DFT results

Within r2SCAN+rVV10, Tb6FeBi2 [P-62m] is found to have a mean Bader basin volume (Tb) of 22.8 Å³, a mean Bader basin volume (Fe) of 32.0 Å³ and a mean Bader basin volume (Bi) of 41.1 Å³.